{"compound": "ML GeSe contacted by Ti(11-20)", "method": "r2SCAN+rVV10", "remark": "the sheet didn't stay whole", "unrelaxed work of separation W_sep [J m-2]": 6.206, "WF of the contact [eV]": 3.280, "vacuum level shift on adding the 2D layer [eV]": 1.457}